Crystal; Symmetry; Method; Result
La2Ga3Si; Fmmm; r2SCAN; "energy above hull 0.0 meV/atom; cohesive energy 4.34 eV/atom; states at Fermi level 0.37 per eV per atom; unenhanced Sommerfeld coefficient 5.22 mJ/(mol K²); density 6.16 g/cm³"
Ba5Ga2Sn; I4/mcm, No. 140; r2SCAN; "energy above hull 10 meV/atom; cohesive energy 2.92 eV/atom; states at Fermi level 0.48 per eV per atom; unenhanced Sommerfeld coefficient 9.04 mJ/(mol K²); density 4.74 g/cm³; formation energy with spin-orbit coupling -0.530 eV/atom"
CLu2Tl; P63/mmc, No. 194; r2SCAN; "energy above hull 0.0 meV/atom; cohesive energy 5.15 eV/atom; states at Fermi level 0.38 per eV per atom; unenhanced Sommerfeld coefficient 3.60 mJ/(mol K²); density 11.2 g/cm³; formation energy with spin-orbit coupling -0.594 eV/atom"
GaPt4Sc2Si3; P-4m2, No. 115; r2SCAN; "energy above hull 70 meV/atom; cohesive energy 5.77 eV/atom; states at Fermi level 0.50 per eV per atom; unenhanced Sommerfeld coefficient 11.8 mJ/(mol K²); density 10.37 g/cm³; formation energy with spin-orbit coupling -1.000 eV/atom"
Na3O6PdSr2; C2/m, No. 12; r2SCAN; "energy above hull 85 meV/atom; cohesive energy 4.06 eV/atom; states at Fermi level 0.53 per eV per atom; unenhanced Sommerfeld coefficient 15.0 mJ/(mol K²); density 4.42 g/cm³"
Ta4Ru5Al; P4/mmm; r2SCAN; "energy above hull 86 meV/atom; cohesive energy 7.19 eV/atom; states at Fermi level 0.61 per eV per atom; unenhanced Sommerfeld coefficient 14.3 mJ/(mol K²); density 13.66 g/cm³; formation energy with spin-orbit coupling -0.513 eV/atom"
Ga6Pt3Sr; P21/m, No. 11; r2SCAN; "energy above hull 48 meV/atom; cohesive energy 4.27 eV/atom; states at Fermi level 0.40 per eV per atom; unenhanced Sommerfeld coefficient 9.5 mJ/(mol K²); density 9.47 g/cm³; formation energy with spin-orbit coupling -0.669 eV/atom"
CS3Se4Y8; R-3m, No. 166; r2SCAN; "energy above hull 0.0 meV/atom; cohesive energy 5.72 eV/atom; states at Fermi level 0.32 per eV per atom; unenhanced Sommerfeld coefficient 12.2 mJ/(mol K²); density 5.35 g/cm³"